Experimental results

Cu by measurement -> Sommerfeld coefficient 0.686 mJ/(mol K²)
Ce3In (Pm-3m, Cu3Au type, C_M/T extrapolated to 0 K) by measurement -> Sommerfeld coefficient 1500 mJ/(mol K²)
Ca0.94La0.06MnO3 by measurement -> Sommerfeld coefficient 1.93 mJ/(mol K²)
NbNi2Ga (Heusler) by measurement -> Sommerfeld coefficient 6.48 mJ/(mol K²)